Calculated properties

monoclinic BaTa(PO4)2 (C2/m) / r2SCAN meta-GGA / AFM ordering temperature (TN): 8.1 K / T_MFA: 58 K / TCW: -57 K / spin-wave bandwidth: 30 meV / maximum magnon velocity: 23 km/s
orthorhombic Sr5GeBi2 (Pnma) / HSE06 hybrid DFT / calculated band gap: 0.6 eV
LaAlH6 (R-3m) / r2SCAN meta-GGA / calculated band gap: 3.0 eV
rhombohedral CaLaAsTe (R3m) / WC / hole effective mass (harmonic mean over directions): 0.469 m_0
CrSnO4 (P21/c) / r2SCAN+U / phonon free energy at 50 K: 74 meV/atom / phonon free energy at 100 K: 73 meV/atom / phonon free energy at 200 K: 66 meV/atom / phonon free energy at 298 K: 53 meV/atom / phonon free energy at 600 K: -22 meV/atom / phonon free energy at 1000 K: -176 meV/atom
NaMnF3 (Pnma) / DFT (PBE) / shear modulus of a randomly oriented polycrystal: 25.1 GPa / E_iso: 66.1 GPa / effective isotropic Poisson ratio: 0.315 / elastic stiffness constant C11: 106 GPa / elastic stiffness constant C12: 40.7 GPa / elastic stiffness constant C13: 47.4 GPa
cubic TiTcPtGa (F-43m) / r2SCAN meta-GGA / E_f: -0.8 eV per atom
Lu3O4F (C2/c) / HSE06 hybrid DFT / calculated minimum direct band gap: 3.90 eV
triclinic C13H20Br2O5 (P1) / r2SCAN+rVV10 shifted to the HSE06 gap / n(589 nm) at 22° from c: 1.59 / refractive index at 589 nm in a direction 18° from the a axis: 1.64 / RI at 589 nm (vibration direction 39° from b): 1.68
Bi3HfNbO9 (P21) / r2SCAN meta-GGA / magnitude of e²qQ/h at the Nb site: 54.6 MHz / highest pure quadrupole resonance frequency of niobium: 9.03 MHz
Sr3LaY3Te8 (R-3m) / r2SCAN+rVV10 / electronic DOS at the Fermi energy: 0.32 per eV per atom
CsCl-type LaP / HSE06 hybrid DFT / average DOS within approximately ±0.2 eV of the Fermi level: 0.180 states/eV per atom / avg. Fermi velocity vF: 5.109 10⁵ m/s
triclinic Sr2B5O9(OH)·H2O (P1) / r2SCAN meta-GGA / electron band mass: 0.61 m_0
orthorhombic NiSeO4(111) slab (Cmcm) / r2SCAN+U / E_surf: 0.7 J/m²
orthorhombic Hg2TiSe2S2 (Fmm2) / r2SCAN meta-GGA (remark: without LO-TO splitting) / highest optical phonon frequency at Γ: 407 1/cm
tetragonal Y2Bi (I4/mmm) / r2SCAN+rVV10 / average volume per atom: 29 Å^3/atom
RbCuUSe3 (Cmcm) / r2SCAN+rVV10 / electron occupation of the 4p subshell per rubidium atom: 6.0 / barycentre of the filled part of the Rb 4p band referenced to the valence band edge Ev: -11.23 eV / electron occupation of the 3d subshell per copper atom: 9.7 / barycentre of the filled part of the Cu 3d band referenced to the valence band edge Ev: -2.32 eV / electron occupation of the 6d subshell per uranium atom: 2.5 / electron occupation of the 5f subshell per uranium atom: 2.9
monoclinic RbK2TlI4 (P2/m) / vdW-DF-cx / lowest zone-center optical phonon frequency (negative if imaginary): 21.08 1/cm
tetragonal In2AlP3 (I-4m2) / r2SCAN meta-GGA / static dielectric constant κ: 11
cubic ordered CdTe0.875Se0.125 (F-43m) / AMSET without the carriers' screening of phonons (r2SCAN's bands fitted to HSE06's, with spin-orbit coupling) / POP share of the total hole scattering rate at room temperature (pure crystal): 94 % / ratio of the maximum p-type power factor along the best axis to the worst-axis power factor at the same carrier concentration (AMSET, 300 K): 1.0 / AMSET best-axis power factor S²σ at optimal hole doping at room temperature: 6.5 μW/(cm K²) / p-type conductivity at p = 10¹⁹ cm⁻³ and 300 K (AMSET): 57 S/cm / AMSET carrier mobility at a p-type doping level of 10¹⁹ cm⁻³ and T = 300 K: 36 cm²/Vs
Sc2IrPdIn4 (Amm2) / r2SCAN meta-GGA / electronic DOS at the Fermi energy: 0.51 per eV per atom
tetragonal TiOF (P4_12_12) / r2SCAN+U shifted to the HSE06 gap / static index of refraction (electronic only): 1.90 / ion-clamped dielectric constant: 3.61 / RI at 589 nm: 1.96 / static electronic birefringence: 0.047 / Δn(589 nm): 0.046 / photon energy hν at the 1 per micron onset of direct absorption: 2.87 eV
SrCa2IrO5 (Immm) / r2SCAN meta-GGA / K/G: 2.20 / speed of longitudinal sound waves: 6.09 km/s / shear wave velocity: 3.24 km/s / average sound velocity: 3.62 km/s / Debye temperature TD: 453 K / theoretical minimum κL: 1.2 W m⁻¹ K⁻¹
monoclinic NaLu(SO4)2 (P2_1/m) / r2SCAN meta-GGA / electron band mass: 2.00 m_0